DFT results

[r2SCAN+rVV10] tungsten dinitride (WN2) (space group No. 187): conventional cell volume = 28.38 Å³, number of atoms in the cell = 3
[r2SCAN+rVV10] LiZnAsO4 (space group R3): conventional cell volume (hexagonal axes, 126 atoms) = 1583 Å³, volume per atom = 12.56 Å³
[GGA-PBEsol] Rb2Cu2TiS4 (space group P42/mcm): conventional cell volume (18 atoms) = 401.4 Å³, volume per atom = 22.30 Å³
[r²SCAN] Mg5 Sn3 (space group No. 65): conventional cell volume = 376.3 Å³, number of formula units Z = 2
[r2SCAN+rVV10] As2 Hg1 Sn1 (space group No. 122): conventional cell volume = 449.4 Å³, number of formula units Z = 4
[GGA-PBEsol] Ga2 Li1 Rb1 S4 (space group No. 82): conventional cell volume = 371.8 Å³, number of atoms in the cell = 16
[rVV10] CTe2 (space group Pbcn): conventional cell volume (12 atoms) = 403.9 Å³
[GGA-PBEsol] Pt2Mo-type VNi2 (space group Immm): conventional cell volume = 65.95 Å³, number of formula units Z = 2
[r2SCAN+rVV10] VSeS (space group R3m): conventional cell volume (hexagonal axes, Z = 3) = 170.5 Å³
[GGA-PBEsol] Br6 Cs2 Hf1 Ti1 (space group No. 164): conventional cell volume = 306.5 Å³, number of atoms in the cell = 10, volume per atom = 30.65 Å³
[r²SCAN] Bi15 Nd32 Rh1 Sb16 (space group No. 221): conventional cell volume = 2132 Å³, number of formula units Z = 1, volume per atom = 33.31 Å³
[GGA-PBE] rock-salt hafnium(III) nitride: conventional cell volume = 93.70 Å³, number of atoms in the cell = 8
[DFT-LDA] Ge4 N8 Si1 Sn1 (space group No. 160): conventional cell volume (hexagonal axes) = 415.4 Å³, number of formula units Z = 3
[rVV10] Cl1 F5 O2 W2 (space group No. 12): conventional cell volume = 288.5 Å³, number of formula units Z = 2
[r2SCAN+U] Fe1 O5 Se2 (space group No. 60): conventional cell volume = 444.8 Å³, number of formula units Z = 4
[GGA-PBEsol] C1 N2 Nb6 (space group No. 162): conventional cell volume = 120.4 Å³, number of atoms in the cell = 9
[r²SCAN] Cs1 Cu3 O2 (space group No. 164): conventional cell volume (Z = 1) = 126.2 Å³, volume per atom = 21.04 Å³
[rVV10] NbMo2Te6 (space group C2/m): conventional cell volume = 492.9 Å³, number of atoms in the cell = 18
[r2SCAN+D4] Al2GaPAs2 (space group Imm2): conventional cell volume (Z = 2) = 261.2 Å³
[PET-OMat-S+D3(BJ) (machine-learned potential)] Hg2SeTe (space group R3m): conventional cell volume (hexagonal axes, 12 atoms) = 388.1 Å³
[GGA-PBEsol] Ca2 Hg1 I2 O2 (space group No. 12): conventional cell volume = 325.7 Å³, number of atoms in the cell = 14
[r2SCAN+U] F5 Mn3 O1 (space group No. 1): conventional cell volume = 222.1 Å³, number of atoms in the cell = 18, volume per atom = 12.34 Å³
[PBE+D3(BJ)] Al2 Br1 Cl2 P1 (space group No. 10): conventional cell volume = 316.1 Å³, number of formula units Z = 2, volume per atom = 26.34 Å³
[r2SCAN+rVV10] As3 Be3 Y1 (space group No. 148): conventional cell volume (hexagonal axes, 42 atoms) = 745.9 Å³, volume per atom = 17.76 Å³
[GGA-PBEsol] C3 Ta2 Ti1 (space group No. 12): conventional cell volume (Z = 4) = 255.5 Å³, volume per atom = 10.64 Å³
[r²SCAN] Si4 Ti2 W1 Zr1 (space group No. 6): conventional cell volume = 121.7 Å³, number of atoms in the cell = 8, volume per atom = 15.22 Å³
[r2SCAN+rVV10] Pr3 Sb5 Ti1 (space group No. 193): conventional cell volume (18 atoms) = 486.0 Å³
[MACE-MPA-0 (machine-learned potential)] Al2 Ca1 Si2 (space group No. 164): conventional cell volume = 104.8 Å³, number of atoms in the cell = 5, volume per atom = 20.97 Å³
[PET-OMAD-S (machine-learned potential)] C3 Mo3 Nb1 Si1 (space group No. 71): conventional cell volume (16 atoms) = 188.2 Å³
[r2SCAN+rVV10] Al1 Br3 La3 (space group No. 221): conventional cell volume = 231.9 Å³, number of atoms in the cell = 7, volume per atom = 33.13 Å³
[GGA-PBE] Al2 Cl2 Cu2 P1 Sb1 (space group No. 5): conventional cell volume = 415.3 Å³, number of formula units Z = 2, volume per atom = 25.96 Å³
[r2SCAN+rVV10] Mg2 Rb4 S5 (space group No. 1): conventional cell volume = 332.0 Å³, number of atoms in the cell = 11